DFT-HSE06 predicts that EuNaGeO4 (space group Pnma) has a clamped-ion dielectric permittivity ε(∞) of 3.06, a real part of the refractive index of 1.75, a birefringence of 0.057, a normal-incidence reflectance below the band gap of 0.074 and an αel of 9.76 Å³ per formula unit.
DD-RSH-CAM gives O at an interstitial site in zincblende GaAs (remark: further charges may be stable) a (2-/0) charge transition level above the VBM of 1.30 eV and a (2-/0) charge transition level below the CBM of 0.23 eV.